{"formula": "C22F14", "sg": "No. 12", "case": "point defect B_C", "xc": "r2SCAN+rVV10, against HSE06's band edges", "defect's deepest level, from the nearer band edge [eV]": 1.14, "dopant acceptor level above the valence-band top [eV]": 1.78}